Calculated properties

Within r²SCAN, diffusion of B-site Zn via B vacancies in zinc-blende boron nitride (q = -4) (remark: The guest and the vacancy have formal charges of one sign, so they may repel, and be kept together only by the definition) is found to have a ΔEm for 3D migration of 3.28 eV and a highest TS energy among impurity hops of 1.41 eV.
Within HSE, In_i diffusion in HfO2 (monoclinic, q=+3) (remark: this method missed its lab check) is found to have an Em in the (-1 0 2) plane of 2.35 eV.